According to rVV10, SnGeTe3 (P-31m) has a compression modulus of 30 GPa.
According to DFT (PBE), Ta2Rb3AsS11 (Cc, monoclinic) has an a-axis lattice constant of 14.791 Å, a unit-cell parameter b of 13.478 Å, a cell parameter along the c axis of 9.879 Å and a lattice angle β of 97.65 deg.
At the r²SCAN+rVV10 with HSE06 band edges level, Al(001) deposited on ZrO2(100) (polar orthorhombic hafnia structure) shows an n-type Schottky barrier height of 1.03 eV. As measured, Al on ZrO2 has a Schottky barrier for electrons of 1.6 eV (film, internal photoemission).
At the r²SCAN+rVV10 level, a-GeAsSe (atomic ratio Ge:As:Se = 14:20:66) (remark: a learned potential made the glass; this method failed its lab check; its conductivities tend to be low) shows a κAF(100 K) of 0.125 W m-1 K-1, a κAF(150 K) of 0.133 W m-1 K-1, a κAF(200 K) of 0.137 W m-1 K-1, a κAF(250 K) of 0.139 W m-1 K-1, a κAF(400 K) of 0.141 W m-1 K-1 and a κAF(500 K) of 0.141 W m-1 K-1.
According to r²SCAN+rVV10, CrSb2S6 (C2/m, monoclinic) (300 K) has a heat-carrier mean free path (median) of 54 nm, a median speed of heat-carrying phonons of 2.7 km/s and a median lifetime of the phonons responsible for heat conduction of 17 ps.
At the r2SCAN meta-GGA level, RbPdU2S4 (Cmcm) shows an average Bader charge of Rb of 0.81 e, an average Bader charge of Pd of -0.05 e, an average Bader charge of U of 1.95 e and an average Bader charge of S of -1.16 e.
At the r2SCAN meta-GGA level, Zr2Fe (Pnma) shows a Drude plasma energy ħΩ_p of 2.26 eV, a root-mean-square Fermi velocity of 2.05 ×10⁵ m/s, a ρ0 × λ of 21.3 ×10⁻¹⁶ Ω m², a min. plasma freq. of 1.68 eV, a maximum plasma frequency of 2.52 eV and a ρ × λ (best axis) of 16.4 ×10⁻¹⁶ Ω m².
According to HSE06, on the structure from r²SCAN+rVV10, of the electrons alone, at long wavelengths, 1T-germanium diiodide has a HSE06 birefringence of 0.558 and a n (HSE06) of 2.652.
According to r²SCAN + spin-orbit coupling, holes in Ba2La3Si3O12F (P63/m) (remark: The holes are so heavy that they may hop rather than move in bands, which the calculation assumes) has a Seebeck coefficient α for a doping density of 1e+18/cm³ at 300 K of 658 μV/K, a Seebeck coefficient α for a doping density of 1e+19/cm³ at 300 K of 460 μV/K, a Seebeck coefficient α for a doping density of 1e+20/cm³ at 300 K of 264 μV/K and a Seebeck coefficient α for a doping density of 1e+21/cm³ at 300 K of 92 μV/K.
At the r2SCAN meta-GGA level, MoNi12Zn3 (P4/mmm) shows a square root of the Fermi-surface average of v_F² of 2.14 10⁵ m/s, an unscreened plasma frequency along a of 3.02 eV, an intraband plasma frequency for b-axis polarisation of 3.02 eV and a plasma frequency ωp along c of 1.21 eV.
According to r2SCAN meta-GGA, CuBi3SrS6 (Pmc21, orthorhombic) (300 K) has a frequency at which the normalised accumulated lattice thermal conductivity for 100 nm crystallites reaches 50% of 30 cm⁻¹ and a frequency at which the normalised accumulated lattice thermal conductivity for 100 nm crystallites reaches 90% of 95 cm⁻¹.
At the r²SCAN+U+rVV10 level, Mn5HgCl12 (C2/m, monoclinic) shows a Curie temperature (Tc) of 8.8 K, a magnetic transition temperature (MFA) of 17 K, a Weiss constant θ of 14 K and a width of the magnon spectrum of 3.3 meV.
According to r2SCAN meta-GGA, Li3ScB2O6 (P21/c, monoclinic) has a static relative permittivity of 10.
At the HSE06 hybrid DFT level, MgC2 (P42/mnm) (+1.5% biaxial strain in the (100) plane) shows a computed direct band gap of 4.013 eV, a strain energy of 1.272 meV/atom and a mean biaxial stress (tension positive) of 1.128 GPa.
At the r2SCAN meta-GGA level, BeB2C2 (Pmmn) (at 300 K) shows a lattice thermal conductivity κL of 120 W m-1 K-1, a monoisotopic lattice thermal conductivity of 130 W m-1 K-1, a κph with boundary scattering for 100 nm grains of 50 W m-1 K-1, a lattice component of thermal diffusivity of 52 mm²/s, an isochoric volumetric heat capacity of 2.37 MJ/(m³ K) and an anharmonic phonon linewidth as a percentage of phonon frequency (weighted by heat capacity) of 0.43.
According to r2SCAN meta-GGA, ZnPtTi (P63/mmc, hexagonal) has a Ti 3d orbital occupancy per atom of 3.0, a mean energy of the filled titanium 3d states measured from the Fermi level of -1.89 eV, a Pt 5d orbital occupancy per atom of 9.1, a mean energy of the filled platinum 5d states measured from the Fermi level of -3.73 eV, a Zn 3d orbital occupancy per atom of 9.9 and a mean energy of the filled zinc 3d states measured from the Fermi level of -7.42 eV.
According to r²SCAN+rVV10, Sr2MgAsP (Cmc21) has a ∂Eg/∂p of -20.9 meV/GPa, a computed dE_g/d ln V of 0.97 eV and a bulk modulus B of 46.4 GPa.
At the AM05 level, In3Ba2Ge (R-3m, rhombohedral) shows a density of electronic states g(E) within roughly 0.2 eV on either side of the Fermi level of 0.451 states/eV per atom.
According to r2SCAN meta-GGA, Bi2MgSnO6 (R3) (gap: HSE06, wavelength: 589, thickness: 500) has a computed EP at the smallest direct gap of 1.80 eV.
According to r2SCAN meta-GGA, K3InAs2O8 (C2/m, monoclinic) has a hole mass 19° off [101] of 1.7 m_e, a m*h,b of 2.1 m_e and a hole mass 10° off [10−1] of 13 m_e.
At the r²SCAN with HSE06 band edges level, crystalline TaTiN2 on amorphous Al2O3 with 7 O/nm² between them (remark: a learned potential made the glass; doubtful) shows a p-type Schottky barrier height of 2.59 eV.
According to DD-RSH-CAM, hydrogen at an interstitial site (H_i) in Hg2MgS3 (Imm2, orthorhombic) has a transition level ε(+/0) measured from the VBM of 1.95 eV and a transition level ε(+/0) measured down from the CBM of 0.01 eV.
At the r2SCAN meta-GGA level, Ba3Ag2Zn3 (Cmcm) shows an optical dielectric constant (real part, 633 nm) of -10 and an imaginary part of the dielectric function at 633 nm of 9.6.
According to r2SCAN meta-GGA, AuCuSrSi2 (I-4m2, tetragonal) has an unscreened free-electron (Drude) plasma energy of 5.53 eV, a minimum principal-axis bare plasma energy ħω_p,min of 5.25 eV, a lowest bulk plasmon energy of 14.51 eV, a solar absorptivity of the opaque material of 45 %, a VLT (10 nm film) of 40 % and a width of the energy range where the principal components of Re ε differ in sign of 0.00 eV.
According to r2SCAN meta-GGA, Pd2RhCa5 (Pbam, orthorhombic) has an optical dielectric constant (real part, 633 nm) of -3.6 and an imaginary part of the dielectric function at 633 nm of 13.
According to r2SCAN meta-GGA, IrRhO4 (I41md, tetragonal) has a compression modulus of 280 GPa.
According to r²SCAN+rVV10 with HSE06 band edges, an iron-for-zinc substitution (Fe_Zn) in ZnCaBaP2 (Cmc21, orthorhombic) (in the growth regime where the defect forms most readily) has a defect formation energy of the +3 charge state for EF at the valence band edge of 0.90 eV, a defect formation energy of the +2 charge state for EF at the valence band edge of 0.29 eV, a defect formation energy of the +1 charge state for EF at the valence band edge of 0.07 eV, a defect formation energy of the 0 charge state for EF at the valence band edge of 0.58 eV, a defect formation energy of the -1 charge state for EF at the valence band edge of 1.70 eV and a defect formation energy of the -2 charge state for EF at the valence band edge of 3.60 eV.
According to r2SCAN meta-GGA, MgCa2BaSi2O8 (P-3m1, trigonal) has a K/G of 1.80, a longitudinal sound velocity vL of 7.03 km/s, a transverse sound velocity of 3.97 km/s, a Debye velocity of 4.42 km/s, a θ_Debye of 569 K and a κ_min of 1.6 W m-1 K-1.
According to r²SCAN with HSE06 band edges, S vacancy in KBi2CuS4 (Cmc21) (site 4a at 0 0.43 0.01, in the growth that favours it most) (remark: further charges may be stable) has a defect formation energy of the +2 charge state for EF at the valence band edge of -0.53 eV, a defect formation energy of the +1 charge state for EF at the valence band edge of 0.64 eV, a defect formation energy of the 0 charge state for EF at the valence band edge of 1.66 eV, a defect formation energy of the -1 charge state for EF at the valence band edge of 3.26 eV and a defect formation energy of the -2 charge state for EF at the valence band edge of 4.95 eV.
At the HSE06 hybrid DFT level, a (010) slab of glycine silver nitrate (C2H5AgN2O5) (P21/c, monoclinic) (outermost layer Ag, subsurface O, from the bulk band edges) shows a conduction band minimum below the vacuum level of 2.0 eV.
At the r²SCAN+rVV10 level, MgCdGe2O4 (Pmm2) (remark: doubtful: it includes the strain energy of another functional's geometry) shows a formation energy from the elements of -1.5 eV atom⁻¹.
According to r2SCAN meta-GGA, La4TlSe3 (I4/mmm, tetragonal) has a calculated density of 6.82 g/cm^3, an energy above the convex hull of competing phases of -7 meV/atom, a cohesive energy of the solid of 5.01 eV atom⁻¹ and a DOS at the Fermi level of 0.36 per eV per atom.